| crystal | symmetry | system | expt. | functional | remark | result |
|---|---|---|---|---|---|---|
| PrPt2Al5 | Immm | - | - | DFT (r2SCAN) | 4f moments left out | magnetic moment 0.0 μB/atom |
| Bi2Te2Se | - | ultrathin sheet, two layers, parallel, Te over Se | - | PBE+D3(BJ) | - | interlayer binding energy of the bilayer 0.427 J/m² |
| La3Ir4Ge16 | I4/mmm | - | - | DFT (r2SCAN) | - | magnetic moment 0.0 μB/atom |
| SrThZn4Ge4 | P4/mmm | - | - | r2SCAN+rVV10 | - | bulk modulus 66 GPa |
| GaAlSb2 | P-4m2, #115 | - | - | DFT (r2SCAN) | - | CBM effective mass 0.13 m0 |
| Sb2(AsO4)(PO4) | P21/m | - | - | DD-r2SCANH with spin-orbit coupling | - | offset of the lowest direct gap above the band gap computed with DD-r²SCANH 0.10 eV |
| LaLuAg2 (110) | Fm-3m, #225 | - | - | DFT (r2SCAN) | - | surface energy per unit area 0.9 J/m² |
| RbMgHF2 | P63/mmc, #194 | - | - | r2SCAN+rVV10 | - | E_f -2.5 eV atom⁻¹ |
| tungsten monocarbide (WC) | Pmma, #51 | - | WC (P-6m2): density 15.8 g/cm³ (ceramic, sintered), cohesive energy 376 kcal/mol | DFT-PBE | - | density 11.94 g/cm^3; cohesive energy per atom 7.40 eV atom⁻¹; density of states at the Fermi level 0.39 per eV per atom |
| ZrSiC2 | P3m1, #156 | -1.5% biaxial strain in the (0001) plane | - | PBE0 | - | calculated energy gap 1.8 eV |
| rock-salt lithium bromide | Fm-3m, #225 | - | shear modulus 15.02 GPa (NaCl structure, polycrystal, 298 K, Voigt-Reuss-Hill average of single-crystal constants, from single-crystal elastic constants), Young's modulus 37.67 GPa (NaCl structure, polycrystal, 298 K, Voigt-Reuss-Hill average of single-crystal constants, from single-crystal elastic constants), C11 39.4 GPa (rocksalt), C12 18.8 GPa (rock salt, single crystal), C44 19.1 GPa (rock salt, single crystal) | DFT-PBEsol | - | isotropic shear modulus μ (Hill approximation) 19.14 GPa; VRH-averaged elastic modulus E 47.07 GPa; C11 52.99 GPa; C12 17.03 GPa; C44 19.95 GPa; largest normal-mode wavenumber at the simulation cell's Brillouin-zone center 205.9 cm⁻¹ |
| SrSbAs | Cmcm, #63 | - | - | r2SCAN+rVV10 | - | density 5.53 g/cm^3; signed distance to the hull of all other phases (positive above) 5 meV atom⁻¹; cohesive energy per atom 3.48 eV atom⁻¹; density of states at the Fermi level 0.31 per eV per atom |